DFT results

According to r²SCAN, tetragonal Ga$_4$Pt$_3$NiCa$_2$ (space group P-4m2, no. 115) has a hull distance of 17 meV/atom, a cohesive energy per atom of 4.56 eV/atom, a total DOS at the Fermi energy of 0.45 per eV per atom, a bare linear specific-heat coefficient γ$_b$ of 10.6 mJ/(mol K²), a mass density of 9.14 g/cc and a ΔE$_f$ with SOC of -0.821 eV/atom.

At the r2SCAN+rVV10 level, triclinic Po$_3$Br (space group P-1, no. 2) shows a hull distance of 52 meV/atom, a cohesive energy per atom of 2.35 eV/atom, a total DOS at the Fermi energy of 0.04 per eV per atom, a bare linear specific-heat coefficient γ$_b$ of 0.36 mJ/(mol K²), a mass density of 8.04 g/cc and a ΔE$_f$ with SOC of -0.143 eV/atom.

According to r²SCAN, cubic AlZnAgY (space group F-43m, no. 216) has a hull distance of 83 meV/atom, a cohesive energy per atom of 3.36 eV/atom, a total DOS at the Fermi energy of 0.26 per eV per atom, a bare linear specific-heat coefficient γ$_b$ of 2.44 mJ/(mol K²) and a mass density of 6.37 g/cc.

Measurements on VBe12 (I4/mmm) find a Sommerfeld coefficient of 1.38 mJ/(mol K²) and a density of 2.35 g/cm³ (specific gravity). According to r²SCAN, tetragonal vanadium dodecaberyllide (VBe$_{12}$) (space group I4/mmm, no. 139) has a hull distance of 0.0 meV/atom, a cohesive energy per atom of 3.98 eV/atom, a total DOS at the Fermi energy of 0.14 per eV per atom, a bare linear specific-heat coefficient γ$_b$ of 4.3 mJ/(mol K²) and a mass density of 2.45 g/cc.

At the r²SCAN level, hexagonal CuZrMg$_{14}$ (space group P-6m2, no. 187) shows a hull distance of 62 meV/atom, a cohesive energy per atom of 2.06 eV/atom, a total DOS at the Fermi energy of 0.39 per eV per atom, a bare linear specific-heat coefficient γ$_b$ of 14.6 mJ/(mol K²) and a mass density of 2.39 g/cc.

According to r²SCAN, La2CuAg (space group P4/mmm) has a hull distance of 29 meV/atom, a cohesive energy per atom of 3.84 eV/atom, a total DOS at the Fermi energy of 0.83 per eV per atom, a bare linear specific-heat coefficient γ$_b$ of 7.80 mJ/(mol K²) and a mass density of 7.20 g/cc.

According to r²SCAN, tetragonal TiFe$_2$Si (space group P4/mmm, no. 123) has a hull distance of 114 meV/atom, a cohesive energy per atom of 5.08 eV/atom, a total DOS at the Fermi energy of 0.06 per eV per atom, a bare linear specific-heat coefficient γ$_b$ of 0.52 mJ/(mol K²) and a mass density of 6.90 g/cc.

According to r²SCAN, orthorhombic Rh$_2$MgP (space group Cmcm, no. 63) has a hull distance of 43 meV/atom, a cohesive energy per atom of 4.74 eV/atom, a total DOS at the Fermi energy of 0.38 per eV per atom, a bare linear specific-heat coefficient γ$_b$ of 3.56 mJ/(mol K²) and a mass density of 7.62 g/cc.